Within DFT-r2SCAN, Ta6In3C4 [R-3m] is found to have a volume of the unit cell (hexagonal axes) of 596.7 Å³, a number of formula units Z of 3 and a volume per atom of 15.30 Å³.

orthorhombic VTcSi$_{4}$ [Cmmm, orthorhombic] was studied in DFT-r2SCAN, where its volume of the unit cell equals 151.2 Å³, its number of atoms in the cell equals 12 and its volume per atom equals 12.60 Å³.

tetragonal MnAu$_{4}$ [I4/m, tetragonal] was studied in DFT-r2SCAN, where its volume of the unit cell (10 atoms) equals 170.5 Å³ and its volume per atom equals 17.05 Å³.

Within DFT-r2SCAN, RbK3F4 [Cmmm] is found to have a volume of the unit cell (16 atoms) of 315.4 Å³ and a volume per atom of 19.71 Å³.